First-principles data

formula, space group, theory, result
AmTi2O6, No. 12, DFT (r2SCAN), electron density of states mass 6.7 m_e; effective density of conduction states at 300 K 4.4e+20 per cm³; distance to the next conduction band of its spin 0.21 eV; hole mass 7.7 m_e; hole density of states mass 8.6 m_e; effective density of valence states at 300 K 6.3e+20 per cm³
Bi2SeS2, R-3m, hybrid DFT (HSE06), theoretical least direct gap 1.22 eV